Formula  Symmetry  Theory  Remark  Magnetic moment [μB/formula unit]
IrPS  P213  r2SCAN meta-GGA  -  0.00
Ca2TaCrC2N2  P63/mmc, #194  r2SCAN meta-GGA  -  0.00
Co3CuGa4  P4/mmm, #123  r2SCAN+rVV10  -  0.00
PtVB5P6O26  Pnc2, #30  r2SCAN meta-GGA  -  0.00
Ni2Cl3Br  C2/m  DFT-LDA  another spin order may be lower  4.00
Mg3FeInN4  Pna21, #33  r2SCAN meta-GGA  -  0.00
MnCo3Pt2Pd2  Pmmm, #47  DFT-LDA  another spin order may be lower  7.23
LiMgNi2H6  Fm-3m  r2SCAN meta-GGA  -  0.00
VNbO4  P-4m2, #115  r2SCAN meta-GGA  another spin order may be lower  2.00
Ac2PdSiO6  P21/c  r2SCAN meta-GGA  -  0.00
Zr4Be2Al2C7  P-3m1, #164  r2SCAN meta-GGA  -  0.00
FeIr2Rh2  Cm  DFT-LDA  not the ground state  2.62
AgCu2AsO4  P-42c, #112  r2SCAN+rVV10  -  0.00
Sr3ThTl2Pb6  P-3m1, #164  r2SCAN+rVV10  -  0.00
CrB2  Cmmm, #65  r2SCAN meta-GGA  the magnetic order is undecided  1.96
Ir4YBiO12  C2/m, #12  r2SCAN+rVV10  another spin order may be lower  4.87